Calculated properties

formula  symmetry  theory  shear modulus [GPa]  E-modulus [GPa]
CaMg2N2  P-3m1  r²SCAN  82.2  198
EuRh2Be2  I4/mmm  r²SCAN  44.3  108